First-principles data

DFT-LDA gives Ni₂SbTe₂ (P6₃/mmc) a cell volume (10 atoms) of 199.7 Å³.
DFT (r2SCAN) predicts that Na₂Sb(AsF₆)F₆ (P3̄) has a unit cell volume of 227.0 Å³ and a number of atoms in the cell of 16.